MoNi2Rh (Pmmn); DFT (r2SCAN); real relative permittivity (n² − k²) at 633 nm: -0.71; ε2 at 633 nm: 51
Mn2NiPtSi2 (Pmc21); DFT (r2SCAN); net spin moment: 1.06 μ_B/atom
Er2Na3NdS6 (C2/m); DFT (r2SCAN); mean Bader atomic volume of sodium: 9.4 Å3; mean Bader atomic volume of neodymium: 18.6 Å3; mean Bader atomic volume of erbium: 14.8 Å3; mean Bader atomic volume of sulfur: 33.1 Å3
CrN2 (P-6m2), (11-20) surface, 8.0 Å film; PBEsol+DMFT; maximum long-time d-shell magnetic moment in the paramagnetic phase: 2.881 μB; largest instantaneous d-electron local moment: 3.217 μB
LiSbSr (Pnma), conduction electrons; HSE06 with spin–orbit coupling; (S²σ/τ)_max at room temperature subject to abs(S) ≥ 100 μV/K: 7.7 ×10¹⁰ W/(m K² s)
LuTiO3 (Cc); r2SCAN+U; mean net atomic charge of Lu from Bader analysis: 2.21 e; mean net atomic charge of Ti from Bader analysis: 1.94 e; mean net atomic charge of O from Bader analysis: -1.38 e
Au2CaCuIn3Y2 (Amm2), (1 1 0) face, 5.4 Å film; r2SCAN+SOC; WF: 3.48 eV
P42/mnm MgF2(100) on P4/nmm NdOBr(001); r2SCAN+rVV10; work of separation: 0.149 J m-2; shortest film–substrate distance: 2.97 Å; dipole potential step across the interface: -0.0713 eV
amorphous 18HfO2·7TiO2·75TeO2; r2SCAN with HSE06's shift (remark: a learned potential made the glass); computed optical gap E_opt from Tauc extrapolation: 3.646 eV; index of refraction at 633 nm: 2.131
Ga2OY4 (P21/m); DFT (r2SCAN); compression modulus: 62 GPa
Ba3Bi2In4 (C2/m); r2SCAN+rVV10; C46: 0.9 GPa
Pd8BiS (I4/mmm); r2SCAN+rVV10; compression modulus: 92 GPa
Cl8K3Na3Pb (R-3m); r2SCAN+rVV10; Vzz at the K nucleus: -1.12 ×10²¹ V/m²; asymmetry parameter η of the K EFG tensor: 0.77; absolute value of eQV_zz/h at the potassium nucleus: 1.63 MHz; highest ν_NQR(K): 0.892 MHz; Vzz at the Na nucleus: -0.13 ×10²¹ V/m²; asymmetry parameter η of the Na EFG tensor: 0.44
BrH3Li4O3 (P21/m), conduction electrons; HSE06 with spin–orbit coupling; maximum PF/τ at room temperature: 3.1 ×10¹⁰ W/(m K² s); maximum PF/τ at 600 K: 8.5 ×10¹⁰ W/(m K² s); maximum PF/τ at 900 K: 15 ×10¹⁰ W/(m K² s)
Mn5Si2 (P41212); DFT (r2SCAN); lattice vibrational free energy at 50 K: 42 meV per atom; lattice vibrational free energy at 100 K: 40 meV per atom; lattice vibrational free energy at 200 K: 28 meV per atom; lattice vibrational free energy at 298 K: 5 meV per atom; lattice vibrational free energy at 600 K: -104 meV per atom; lattice vibrational free energy at 1000 K: -308 meV per atom
Ba2BiTe4 (C2/m); r2SCAN+rVV10; interband ε2 at 0.5 eV: 20; interband ε2 at 0.75 eV: 6.8; interband ε2 at 1 eV: 5.9; interband ε2 at 1.25 eV: 17; interband ε2 at 1.5 eV: 12; interband ε2 at 2 eV: 6.8
ordered ScIn0.8Al0.2 (P4/mmm); DFT (r2SCAN); 3p orbital population per Al atom (occupied states): 2.5; occupied Al 3p band center relative to the Fermi level: -2.44 eV
CsO8P2U (C2/m); r2SCAN+U; 3p orbital population per P atom (occupied states): 1.0; occupied P 3p band center relative to the valence band maximum: -4.85 eV; 2p orbital population per O atom (occupied states): 4.9; occupied O 2p band center relative to the valence band maximum: -2.73 eV
RbTiO(NO3)3 (P21); r2SCAN+rVV10; G: 10 GPa; Young's modulus (Y): 24 GPa
VCoPt3 (C2/c); DFT (r2SCAN); absolute value of eQV_zz/h at the cobalt nucleus: 45.9 MHz; highest ν_NQR(Co): 9.15 MHz
UFe2P2 (P4/nmm), +1.5% biaxial strain in the (001) plane, other dimensions held; PBEsol+SOC; net spin moment: 0.02 μ_B/atom
tetragonal CdSnAs2(100)/chalcopyrite CuInTe2(001) junction, fit 2; r2SCAN+rVV10 with dielectric-dependent hybrid r2SCAN band edges (remark: not checked against measurements); barrier height for holes going from CdSnAs2 to CuInTe2: -0.45 eV; barrier height for electrons going from CuInTe2 to CdSnAs2: -1.04 eV
CaS3Sn2 (I4/mmm); r2SCAN with spin–orbit coupling (remark: The undoped crystal's own electrons and holes change the coefficient by 10 μV/K or more up to 10¹⁹ per cm³ at 600 K and up to 10¹⁹ at 900 K, and the second set's often at heavier doping and lower temperature too. Those values hang on the gap, and on giving electrons and holes the same relaxation time. r2SCAN usually makes a gap too narrow. HSE06 gives these bands a gap of 0.47 eV); intrinsic electrical conductivity divided by the relaxation time at room temperature: 0.010 ×10¹⁸ per Ω m s; intrinsic electrical conductivity divided by the relaxation time at 600 K: 0.52 ×10¹⁸ per Ω m s; intrinsic electrical conductivity divided by the relaxation time at 900 K: 2.3 ×10¹⁸ per Ω m s
Sn3PtS7Te (R3m), +1% uniaxial strain along [0001]; MACE-MPA-0 (machine-learned potential); average volume per atom: 24.9 Å³ per atom
AgBSe2 (C2/c); r2SCAN+rVV10; electron effective mass m*: 0.63 m₀
Cd4MnS4Se (I-4); r2SCAN+rVV10 shifted to the HSE06 gap; n(0): 2.32; ε_inf: 5.39; index of refraction at 589 nm: 2.52; long-wavelength birefringence: 0.002; birefringence Δn at 589 nm: 0.010; direct-transition absorption onset at α = 1 × 10⁴ cm⁻¹: 2.25 eV
Ba2P3Si (Cmce); r2SCAN+rVV10; unscreened plasma frequency: 2.64 eV; rms band velocity at the Fermi level: 4.42 ×10⁵ m/s; ρ·λ: 36.7 ×10⁻¹⁶ Ω m²; lowest plasma frequency ωp: 0.80 eV; highest plasma frequency ωp in any direction: 4.28 eV; figure of merit ρλ along the optimal transport axis: 15.8 ×10⁻¹⁶ Ω m²
Sc2TiO (Cmmm); DFT-PBEsol; lowest ω_opt(Γ) (< 0 if imaginary): 190.9 1/cm
VWMoGe6 (Fmm2), (100) surface, 7.0 Å film; DFT-PBEsol; net spin moment: 0.14 μ_B/atom
kesterite-type Cu2ZnSnS4(100) with a cubic La(100) overlayer; r2SCAN+rVV10; shortest film–substrate distance: 2.81 Å
In2NbPd3 (P4/mmm); DFT (r2SCAN); ΔHf: -0.43 eV atom⁻¹
AgLa2RhZn (P21/m); DFT (r2SCAN); unscreened intraband plasma energy: 2.77 eV; lowest bare plasma energy over all polarisations: 2.20 eV; lowest plasmon energy: 11.40 eV; −Re(ε)/Im(ε) at a wavelength of 633 nm: 0.19; solar absorptivity of the opaque material: 41 %; visible light transmittance of a 10 nm film: 29 %